DFT results

r2SCAN+rVV10 run on monoclinic Sc2GeTe4 (#12) finished: electrons per atom (filled shells, Sc 3d) = 1.7, band centre from the valence band top (filled shells, Sc 3d) = -2.28 eV, electrons per atom (filled shells, Ge 4s) = 1.9, band centre from the valence band top (filled shells, Ge 4s) = -7.13 eV, electrons per atom (filled shells, Ge 4p) = 2.0, electrons per atom (filled shells, Te 5s) = 1.8
DFT (r2SCAN) run on Sc5Mg6Zr (Cmmm) finished: states at the Fermi level per eV per atom of its element (Sc 3d) = 1.38, states at the Fermi level per eV per atom of its element (Zr 4d) = 1.17
DFT (r2SCAN) run on orthorhombic Ti2As (#62) finished: mean Bader charge (Ti) = 0.97 e, mean Bader charge (As) = -1.94 e
DFT (r2SCAN) run on Cd2ScTaO6 (P21/c) finished: distance to the next valence band = 0.00 eV
DFT (r2SCAN) run on orthorhombic Ni2PdSi (#63) finished: bulk modulus = 201 GPa
DFT-PBEsol run on tetragonal InZrN2 (#123) finished: density of states within about 0.2 eV of the Fermi level = 0.282 states/eV per atom, mean Fermi velocity = 7.914 10⁵ m/s, shear modulus (Hill average) = 78.75 GPa, Young's modulus (Hill average) = 208.8 GPa, elastic constant C11 = 356.8 GPa, elastic constant C12 = 131.1 GPa
r2SCAN + SOC run on rock-salt sodium chloride, conduction electrons finished: highest power factor over relaxation time (300 K) = 2.7 ×10¹⁰ W/(m K² s), highest power factor over relaxation time (600 K) = 7.4 ×10¹⁰ W/(m K² s), highest power factor over relaxation time (900 K) = 13 ×10¹⁰ W/(m K² s)
r2SCAN with HSE06 band edges run on Cu2ZnIn2S5 (Cm), Zn on Cu's site, site 2a at 0 0 0, in the growth that favours it most finished: formation energy with Fermi level at valence band top (charge +1) = -0.62 eV, formation energy with Fermi level at valence band top (charge 0) = 0.52 eV